Simulation summary

Q: What does r²SCAN+rVV10 give for BaMg2P2 (P-3m1)?
A: The energy above the convex hull is 0.0 meV atom⁻¹, the cohesive energy is 3.72 eV per atom and the theoretical density is 3.31 g/cm3.

Task: estimate the r²SCAN+U result for MoSnBiO6 (P4_2nm).
Answer: energy above the convex hull 120 meV atom⁻¹, theoretical density 7.26 g/cm3 and ΔHf (incl. SOC) -1.678 eV per atom

Task: estimate the DFT (r2SCAN) result for TaInSr2O6 (Fm-3m).
Answer: energy above the convex hull 38 meV atom⁻¹, cohesive energy 6.04 eV per atom, theoretical density 6.90 g/cm3 and ΔHf (incl. SOC) -2.937 eV per atom

Q: What does DFT (r2SCAN) give for TiSrLi2O4 (P3_121)?
A: The energy above the convex hull is 0.0 meV atom⁻¹, the cohesive energy is 5.55 eV per atom and the theoretical density is 3.60 g/cm3.